Q: What does r²SCAN give for orthorhombic SiAs2 (Pbam)?
A: The volume of the conventional unit cell (Z = 8) is 593.8 Å³ and the volume per atom is 24.74 Å³.

Q: What does GGA-PBE give for SrCO3 (strontium carbonate) (Pnma)?
A: The volume of the conventional unit cell (Z = 4) is 298.5 Å³.

Task: estimate the r²SCAN result for cubic perovskite sodium metatantalate.
Answer: volume of the conventional unit cell 61.37 Å³ and number of atoms in the cell 5

Task: estimate the GGA-PBE result for Sn5C3 (Pmm2).
Answer: volume of the conventional unit cell 165.3 Å³ and number of atoms in the cell 8

Task: estimate the r²SCAN result for LuAuGe (P63mc).
Answer: volume of the conventional unit cell 119.6 Å³ and number of atoms in the cell 6

Q: What does PBE+D3(BJ) give for InVSe4 (Pmn21)?
A: The volume of the conventional unit cell (12 atoms) is 264.2 Å³ and the volume per atom is 22.02 Å³.

Q: What does r²SCAN give for Sr2NbMoO6 (P21/c)?
A: The volume of the conventional unit cell (20 atoms) is 259.4 Å³ and the volume per atom is 12.97 Å³.

Task: estimate the HSE12s result for TiIrPdCu (F-43m).
Answer: volume of the conventional unit cell 221.9 Å³ and number of atoms in the cell 16

Task: estimate the GGA-PBEsol result for Nb2O5 (diniobium pentoxide) (P2/m).
Answer: volume of the conventional unit cell (7 atoms) 96.10 Å³

Task: estimate the GGA-PBEsol result for Nb2NiAs (P21/m).
Answer: volume of the conventional unit cell (8 atoms) 120.6 Å³

Q: What does GGA-PBE give for Na3Er3NiAs4 (P63mc)?
A: The volume of the conventional unit cell (22 atoms) is 493.9 Å³.

Task: estimate the GGA-PBE result for BaCaTi2O6 (Amm2).
Answer: volume of the conventional unit cell 267.3 Å³ and number of atoms in the cell 20

Q: What does GGA-PBEsol give for BaTiIr6Si4 (P6/mmm)?
A: The volume of the conventional unit cell is 194.4 Å³, the number of atoms in the cell is 12 and the volume per atom is 16.20 Å³.

Task: estimate the PBEsol+U result for TiSiO4 (titanium orthosilicate) (F-43m).
Answer: volume of the conventional unit cell (24 atoms) 496.7 Å³

Task: estimate the r²SCAN result for LiCuFeS2 (P21/m).
Answer: volume of the conventional unit cell (Z = 2) 156.0 Å³

Task: estimate the GGA-PBEsol result for Cd2As2O7 (Fd-3m).
Answer: volume of the conventional unit cell 953.4 Å³ and number of formula units Z 8

Q: What does HSE give for Ca3Al2As4 (C2/c)?
A: The volume of the conventional unit cell is 874.1 Å³ and the number of formula units Z is 4.

Task: estimate the r2SCAN+rVV10 result for zinc-blende gallium(III) antimonide (F-43m).
Answer: volume of the conventional unit cell 227.4 Å³ and number of atoms in the cell 8

Task: estimate the GAM result for RbICl2 (P63/mmc).
Answer: volume of the conventional unit cell 371.9 Å³ and number of formula units Z 2

Q: What does GGA-PBEsol give for K2GaF5 (P4/mmm)?
A: The volume of the conventional unit cell (8 atoms) is 136.2 Å³.

Task: estimate the r²SCAN result for Mg2Ti5N8 (C2/m).
Answer: volume of the conventional unit cell (30 atoms) 303.6 Å³

Q: What does r²SCAN give for HfPb3O8 (Immm)?
A: The volume of the conventional unit cell (24 atoms) is 328.1 Å³ and the volume per atom is 13.67 Å³.

Task: estimate the r²SCAN result for La4AlS3 (Pm-3m).
Answer: volume of the conventional unit cell 218.8 Å³, number of atoms in the cell 8 and volume per atom 27.35 Å³

Q: What does SevenNet-l3i5 (machine-learned potential) give for Ta7Mo (R-3m)?
A: The volume of the conventional unit cell (hexagonal axes) is 431.5 Å³, the number of atoms in the cell is 24 and the volume per atom is 17.98 Å³.